First-principles data

| Compound | Theory | Shortest film–substrate distance [Å] |
|---|---|---|
| monoclinic molybdenum dioxide (100)/cubic zinc aluminate (111) junction | r2SCAN+rVV10 | 1.76 |